Simulation summary

## Mo2Ga4Al3 (C2/m)
r2SCAN results
calculated band gap Eg: 0.00 eV

## Mn15O20Br6 (Fm-3m)
r2SCAN+U results
me*: 7.50 m_e

## ordered Sn0.1Si0.4Ge0.5 (Imm2), [100], [001] shear strain component = +2.25%
MACE-MPA-0 (machine-learned potential) results
strain energy Es: 1.646 meV atom⁻¹
σ_shear: 1.014 GPa

## Mg2Sc6NO (Fm-3m)
PBEsol results
frequency of the lowest Γ-point optical mode (negative values denote imaginary frequencies): 79.16 cm^-1